glassy 37.6Al₂O₃·49.6HfO₂·12.8Y₂O₃ / r2SCAN+rVV10 (remark: a learned potential made the glass) / Cahill-Pohl minimum thermal conductivity at 300 K 1.1 W m-1 K-1 / high-temperature k_min from the Cahill model 1.3 W m-1 K-1 / longitudinal sound speed cL 5.71 km s⁻¹ / shear wave velocity 3.04 km s⁻¹
glassy 83ZnO·8.8Ga₂O₃·8.2In₂O₃ / r2SCAN+rVV10 (remark: a learned potential made the glass) / Cahill-Pohl minimum thermal conductivity at 300 K 0.93 W m-1 K-1 / high-temperature k_min from the Cahill model 1.0 W m-1 K-1 / longitudinal sound speed cL 5.03 km s⁻¹ / shear wave velocity 2.48 km s⁻¹
amorphous In47Ga37Zn16 oxide / r2SCAN+rVV10 (remark: a learned potential made the glass) / Cahill-Pohl minimum thermal conductivity at 300 K 0.91 W m-1 K-1 / high-temperature k_min from the Cahill model 1.0 W m-1 K-1 / longitudinal sound speed cL 4.92 km s⁻¹ / shear wave velocity 2.50 km s⁻¹
glassy As₈Sb₁₈Te₄₇Se₂₇ / r2SCAN+rVV10 (remark: a learned potential made the glass; its conductivities tend to be high) / Cahill-Pohl minimum thermal conductivity at 300 K 0.24 W m-1 K-1 / high-temperature k_min from the Cahill model 0.24 W m-1 K-1 / longitudinal sound speed cL 2.18 km s⁻¹ / shear wave velocity 1.17 km s⁻¹